formula  symmetry  theory  remark  result
SrReTeO₆  P312  PBEsol  -  cell volume V (Z = 1) 132.2 Å³
Cs₂TlBiF₆  I4/m  r2SCAN+rVV10  -  cell volume V (Z = 2) 447.6 Å³
MoVN2  P-6  PBEsol  -  cell volume V 109.6 Å³; number of formula units Z 3
In4Pb  C2/m  LDA  -  cell volume V 256.9 Å³; number of formula units Z 2; volume per atom 25.69 Å³
Al2Te2BrI  P1  MACE-MPA-0+D3(BJ) (machine-learned potential)  -  cell volume V 206.3 Å³; number of atoms in the cell 6
zinc hexafluorozirconate (ZnZrF₆)  R3̄  PET-MAD-S 1.6 (machine-learned potential)  -  cell volume V (hexagonal axes) 350.3 Å³; number of formula units Z 3
Y₄P₃Bi  Pm3̄m  PBEsol  -  cell volume V (8 atoms) 193.2 Å³
LiV₇₂Ge₂₃N₂₄  Fmm2  r2SCAN  -  cell volume V 5650 Å³; number of atoms in the cell 480
SiSn  P6₃mc  LDA  -  cell volume V 310.2 Å³; number of formula units Z 6
CdZnTe2  I-42d  r2SCAN+rVV10  -  cell volume V 498.6 Å³; number of atoms in the cell 16
Ag₂Sc₂GeO₆  C2/m  r2SCAN  -  cell volume V (Z = 2) 308.2 Å³; volume per atom 14.01 Å³
CdZn2SSe2  Imm2  Stillinger-Weber (force field)  -  cell volume V (12 atoms) 280.9 Å³
TlAgPuS₃  Cmcm  r2SCAN  -  cell volume V (Z = 4) 598.6 Å³
zinc indium selenide (ZnIn₂Se₄)  Aem2  r2SCAN  -  cell volume V 768.7 Å³; number of formula units Z 4
Au₃Ge  Pmmn  PET-MAD-S 1.6 (machine-learned potential)  doubtful: it relaxed to a cell whose proportions differ from the given one's by over 8%  cell volume V (8 atoms) 140.9 Å³
silicon diselenide (SiSe₂)  I4̄2d  r2SCAN  -  cell volume V (Z = 4) 317.3 Å³